First-principles data

Within r2SCAN, Gd6BeI12 (R-3) is found to have a unit-cell volume (hexagonal axes, 57 atoms) of 2281 Å³ and a volume per atom of 40.02 Å³. Within optB88-vdW, SrRh3Zn2 (P6/mmm) is found to have a unit-cell volume (Z = 1) of 107.0 Å³ and a volume per atom of 17.83 Å³. Within PBE+U, BaMn2O4 (Cmcm) is found to have a unit-cell volume of 831.0 Å³ and a number of atoms in the cell of 56. RuSi2O6 (P2_1) was studied in r2SCAN, where its unit-cell volume equals 448.9 Å³ and its number of atoms in the cell equals 36. Within PBE+U, Mg3NiGe2O8 (P-3m1) is found to have a unit-cell volume of 157.4 Å³ and a number of atoms in the cell of 14. Within PBEsol, TiNb2Sb (P4_2/mmc) is found to have a unit-cell volume (8 atoms) of 141.6 Å³. Within PET-OMat-S (machine-learned potential), Fe2Pt3Ni (P4/mmm) is found to have a unit-cell volume (Z = 1) of 82.53 Å³ and a volume per atom of 13.75 Å³. Within PET-MAD-S 1.6 (machine-learned potential), β-LiPb is found to have a unit-cell volume (Z = 1) of 44.55 Å³. Within PBE, SrPd2Ge2 (I4/mmm) is found to have a unit-cell volume (Z = 2) of 204.1 Å³ and a volume per atom of 20.41 Å³. WIr (P4/mmm) was studied in PBE, where its unit-cell volume (2 atoms) equals 30.30 Å³. Within r2SCAN, Pt7In (Fm-3m) is found to have a unit-cell volume of 503.0 Å³ and a number of atoms in the cell of 32. Within PET-OMat-S (machine-learned potential), alpha-Pd3Mg (I4/mmm) is found to have a unit-cell volume (16 atoms) of 250.2 Å³.